Calculated properties

intermetallic Sc2Zn2Sn (Cmmm) | vdW-DF3-opt1 | formation energy per atom -0.53 eV per atom
ScTi4Se8 (scandium titanium selenide) (C2) | DFT-r2SCAN | formation energy per atom -1.45 eV per atom
aluminum niobate (I-4m2) | optB86b-vdW | formation energy per atom -2.89 eV per atom
Au2In2Sb (gold indium antimonide) (P-3m1) | MACE-MPA-0 (machine-learned potential) | formation energy per atom -0.14 eV per atom